CaBi(BO3)2 [R-3], at 300 K; r2SCAN meta-GGA; median free path ℓ of the phonons that carry heat 20 nm; thermal-conductivity-weighted median phonon group velocity 2.5 km/s; median relaxation time τ of the heat carriers 6.8 ps
defect chalcopyrite HgAl2Te4, calculated at 600 K; r2SCAN+rVV10; median free path ℓ of the phonons that carry heat 39 nm; thermal-conductivity-weighted median phonon group velocity 1.7 km/s; median relaxation time τ of the heat carriers 21 ps
Sr6BiFe(BO3)6 [R-3], calculated at 300 K; r2SCAN+U; median free path ℓ of the phonons that carry heat 15 nm; thermal-conductivity-weighted median phonon group velocity 2.6 km/s; median relaxation time τ of the heat carriers 4.8 ps
Th(AsO4)F [C2/m], calculated at 300 K; r2SCAN meta-GGA; median free path ℓ of the phonons that carry heat 20 nm; thermal-conductivity-weighted median phonon group velocity 2.5 km/s
orpiment (As2S3) [P21/c], at 600 K; r2SCAN+rVV10; median free path ℓ of the phonons that carry heat 11 nm; thermal-conductivity-weighted median phonon group velocity 1.9 km/s; median relaxation time τ of the heat carriers 5.3 ps
Sr4HfO6 [R-3c], calculated at 300 K; r2SCAN meta-GGA; median free path ℓ of the phonons that carry heat 20 nm; thermal-conductivity-weighted median phonon group velocity 2.6 km/s; median relaxation time τ of the heat carriers 6.5 ps
rock-salt yttrium nitride, calculated at 300 K; r2SCAN meta-GGA; median free path ℓ of the phonons that carry heat 37 nm; thermal-conductivity-weighted median phonon group velocity 4.1 km/s; median relaxation time τ of the heat carriers 8.6 ps
MgZnSnO4 [Imma], calculated at 300 K; r2SCAN meta-GGA; median free path ℓ of the phonons that carry heat 140 nm; thermal-conductivity-weighted median phonon group velocity 3.5 km/s; median relaxation time τ of the heat carriers 37 ps
Al5As2PSe3 [Pmm2], calculated at 600 K; r2SCAN meta-GGA; median free path ℓ of the phonons that carry heat 44 nm; thermal-conductivity-weighted median phonon group velocity 2.5 km/s; median relaxation time τ of the heat carriers 18 ps
rock-salt barium telluride [Fm-3m], calculated at 600 K; r2SCAN+rVV10; median free path ℓ of the phonons that carry heat 17 nm; thermal-conductivity-weighted median phonon group velocity 1.8 km/s; median relaxation time τ of the heat carriers 7.6 ps
chalcopyrite CuBSe2, calculated at 600 K; r2SCAN meta-GGA; median free path ℓ of the phonons that carry heat 43 nm; thermal-conductivity-weighted median phonon group velocity 2.7 km/s; median relaxation time τ of the heat carriers 14 ps
MgVSi2O6 [C2/c], calculated at 300 K; r2SCAN+U; median free path ℓ of the phonons that carry heat 33 nm; thermal-conductivity-weighted median phonon group velocity 3.9 km/s; median relaxation time τ of the heat carriers 7.4 ps
Ba2Zn2O2TeSe [P3m1], at 300 K; r2SCAN meta-GGA; median free path ℓ of the phonons that carry heat 18 nm; thermal-conductivity-weighted median phonon group velocity 1.8 km/s; median relaxation time τ of the heat carriers 10 ps
Sr3AlAs3 [Cmce], calculated at 300 K; r2SCAN+rVV10; median free path ℓ of the phonons that carry heat 32 nm; thermal-conductivity-weighted median phonon group velocity 2.2 km/s; median relaxation time τ of the heat carriers 12 ps
Ca3RuO6 [P2_1/c], calculated at 300 K; r2SCAN meta-GGA; median free path ℓ of the phonons that carry heat 22 nm; thermal-conductivity-weighted median phonon group velocity 3.3 km/s; median relaxation time τ of the heat carriers 5.0 ps
CaLaGaO4 [Pnma], calculated at 600 K; r2SCAN meta-GGA; median free path ℓ of the phonons that carry heat 24 nm; thermal-conductivity-weighted median phonon group velocity 2.8 km/s; median relaxation time τ of the heat carriers 8.1 ps
Cu2MgO4 [R3m], calculated at 600 K; r2SCAN meta-GGA; median free path ℓ of the phonons that carry heat 32 nm; thermal-conductivity-weighted median phonon group velocity 3.6 km/s; median relaxation time τ of the heat carriers 7.5 ps
Ca3GaN3 [Cmcm], at 300 K; r2SCAN meta-GGA; median free path ℓ of the phonons that carry heat 26 nm; thermal-conductivity-weighted median phonon group velocity 3.3 km/s; median relaxation time τ of the heat carriers 7.0 ps
V3O2F5 [Immm], calculated at 300 K; r2SCAN+U; median free path ℓ of the phonons that carry heat 100 nm; thermal-conductivity-weighted median phonon group velocity 3.1 km/s; median relaxation time τ of the heat carriers 27 ps
Ca2(BO3)Cl [P2_1/c], calculated at 600 K; r2SCAN meta-GGA; median free path ℓ of the phonons that carry heat 9.0 nm; thermal-conductivity-weighted median phonon group velocity 3.1 km/s; median relaxation time τ of the heat carriers 2.7 ps
CuPtRhS4 [Imma], calculated at 600 K; r2SCAN meta-GGA; median free path ℓ of the phonons that carry heat 62 nm; thermal-conductivity-weighted median phonon group velocity 2.7 km/s; median relaxation time τ of the heat carriers 21 ps
Mn2ZrS4 [P4_122], calculated at 300 K; r2SCAN meta-GGA; median free path ℓ of the phonons that carry heat 92 nm; thermal-conductivity-weighted median phonon group velocity 2.7 km/s; median relaxation time τ of the heat carriers 25 ps
MgZn2WN4 [I-42m], calculated at 300 K; r2SCAN meta-GGA; median free path ℓ of the phonons that carry heat 230 nm; thermal-conductivity-weighted median phonon group velocity 3.3 km/s; median relaxation time τ of the heat carriers 65 ps
InAl(BO3)2 [R-3], calculated at 300 K; r2SCAN meta-GGA; median free path ℓ of the phonons that carry heat 73 nm; thermal-conductivity-weighted median phonon group velocity 4.2 km/s; median relaxation time τ of the heat carriers 15 ps